PET-OMat-S (machine-learned potential) predicts that Al2BP3 [#119] (uniaxial ε_[100] = +1%, ε_⊥ = 0) has an energy relative to the unstrained structure of 0.938 meV per atom and a σ (uniaxial, tension positive) of 1.740 GPa. DFT (PBE) gives AlScN2 [#156] (-1.5% isotropic strain within the (0001) plane) a calculated minimum direct band gap of 3.021 eV. r²SCAN+rVV10 predicts that RbTaOCl4 [Pmn21] has a net magnetic moment μ of 0.00 μB/atom. r²SCAN, of the electrons alone, at long wavelengths gives tin monosulfide [#186] an optical birefringence of 0.982 and an index of refraction of 3.350. As measured, SnS (orthorhombic) has a refractive index of 3.6 (single crystal, infrared, extrapolated to zero wavelength, excluding lattice and free-carrier parts, infrared reflection). DFT (r2SCAN) gives BiLa2Te [#166] a volumetric mass density of 7.16 g/cm³, a decomposition energy ΔE_d (compound minus competing phases) of 1 meV per atom, a cohesive energy (E_coh) of 4.70 eV atom⁻¹ and a N(E_F) of 0.48 per eV per atom. DFT (PBEsol) predicts that RuTiCN [#123] has a bulk elastic modulus of 303 GPa. DFT (PBEsol) predicts that Ni2Co2ZrHfSi4 [#12] has a V/N of 13.3 Å³ per atom. DFT (PBE) gives B4C3 [#166] a calculated minimum direct band gap of 2.320 eV. PET-OMAD-S+D3(BJ) (machine-learned potential) gives SnKP [#186] a bulk elastic modulus of 34 GPa. PET-OMat-S+D3(BJ) (machine-learned potential) predicts that a free-standing 2D crystal of WSSe [#160] (4 layers thick) has a cleaving energy of 0.58 J m⁻². HSE06 with spin-orbit coupling gives MgBaGe [#129] an energy gap E_g from HSE06 with spin-orbit interaction of 0.00 eV, a signed inversion gap at the HSE06 level (positive if normal, negative if inverted) of -0.44 eV and a topological gap (HSE06) of 0.00 eV. hybrid DFT (HSE06) predicts that 2H-CuAlO2 [P63/mmc] has a calculated band gap of 3.48 eV. vdW-DF-cx gives Au5Sn [R32] a ΔE_f of -0.05 eV atom⁻¹. In the lab, it shows a formation enthalpy of -34.8 kJ/mol (ζ′, hcp). DFT (PBE) gives Cr2Sc3Si3 [#63] a cell length a of 3.954 Å, a unit-cell edge length b of 10.50 Å and a lattice parameter c of 13.05 Å. r²SCAN+rVV10 predicts that 3R-Nb2CS2 has a ΔE_f of -1.02 eV atom⁻¹. DFT (r2SCAN) gives LiRhGa2 [Fm-3m] an imaginary part of the interband dielectric function averaged over 800–2500 nm of 13.0, an average C_abs/V of a small sphere in water (λ = 700–1350 nm) of 4.0 μm² per μm³ and an average C_abs/V of a small sphere in water (λ = 400–700 nm) of 24.2 μm² per μm³.